## In₁₂OsV₃O₂₈ (Imm2)
HSE06 results
computed band gap: 1.8 eV

## Ni₄Ge₃Si (P2₁/m)
PBEsol results
electron phonon coupling lambda: 0.21
three lowest branches share of lambda: 14 %
superconducting temperature: 0.00 K
superconducting temperature anisotropic: 0.00 K
Sommerfeld coefficient with phonon enhancement: 6.3 mJ/(K² mol of formula units)
states of both spins at Fermi level: 0.27 per eV per atom